{"formula": "Sn3ZrLu4O14", "sg": "R-3m", "xc": "r2SCAN", "unit cell volume (hexagonal axes, Z = 3) [Å³]": 830.9}
{"formula": "Ga4V2Hf", "sg": "I4/mmm", "xc": "r2SCAN", "unit cell volume (Z = 2) [Å³]": 214.6, "volume per atom [Å³]": 15.33}
{"formula": "SnVSSe3", "sg": "Pm", "xc": "r2SCAN+D3(BJ)", "unit cell volume (Z = 1) [Å³]": 137.3}
{"formula": "VMoS2Se2", "sg": "P-6m2", "xc": "PBE+D3(BJ)", "volume of the unit cell [Å³]": 109.1, "number of formula units Z": 1, "volume per atom [Å³]": 18.19}